DFT results

Calculations on Ag1 Au1 Ga1 Mn1 [P-4m2, #115] with r2SCAN + SOC yield a magnetic anisotropy constant of -1.38 MJ/m³ and a magnetic anisotropy energy of -0.56 meV per magnetic atom.

With r2SCAN + SOC, we obtain for Co1 O6 Pd2 [P-31m, #162] a magnetic anisotropy constant of 0.28 MJ/m³ and a magnetic anisotropy energy of 0.17 meV per magnetic atom.

Calculations on Mg1 Mn3 Pd4 [Fmmm, #69] with r2SCAN + SOC yield a magnetic anisotropy constant of 0.086 MJ/m³ and a magnetic anisotropy energy of 0.022 meV per magnetic atom.

Calculations on FePt3 [I4/mmm] with r2SCAN + SOC yield a magnetic anisotropy constant of -5.01 MJ/m³, a magnetic anisotropy energy of -1.8 meV per magnetic atom and a spin magnetisation of 0.85 T. In experiments on FePt3 (chemically disordered, Fm-3m), the magnetic anisotropy constant is 0.006 MJ/m³ (film, uniaxial Ku, disordered by ion irradiation). In experiments on FePt3 (disordered, Fm-3m), the saturation moment per atom is 1 μB (disordered by plastic deformation, 24.9 at.% Fe).

With r2SCAN + SOC, we obtain for C3 Ca2 Mn2 [C2/m, #12] a magnetic anisotropy constant of 0.34 MJ/m³ and a magnetic anisotropy energy of 0.097 meV per magnetic atom.

With r2SCAN + SOC, we obtain for Ir1 O6 Ru1 Sr2 [R-3, #148] a magnetic anisotropy constant of 3.31 MJ/m³, a magnetic anisotropy energy of 2.5 meV per magnetic atom, a magnetic anisotropy field of 29 T, a magnetic hardness parameter of 7.12, a bound on the energy product of 16 kJ/m³ and a spin magnetisation of 0.29 T.

With r2SCAN + SOC, we obtain for Cr2PtN [Pmmn] a magnetic anisotropy constant of 4.08 MJ/m³ and a magnetic anisotropy energy of 0.60 meV per magnetic atom.

With r2SCAN + SOC, we obtain for RbAg2FeV2O8 [P-3] a magnetic anisotropy constant of -0.21 MJ/m³ and a magnetic anisotropy energy of -0.25 meV per magnetic atom.

With r2SCAN + SOC, we obtain for Fe3 Pt2 Rh3 [Pmmm, #47] a magnetic anisotropy constant of 2.06 MJ/m³, a magnetic anisotropy energy of 0.47 meV per magnetic atom, a magnetic hardness parameter of 4.78, a bound on the energy product of 23 kJ/m³ and a spin magnetisation of 0.34 T.

With r2SCAN + SOC, we obtain for Hf2Fe2Ir2ZnAl [P-4m2] a magnetic anisotropy constant of -2.84 MJ/m³ and a magnetic anisotropy energy of -1.1 meV per magnetic atom.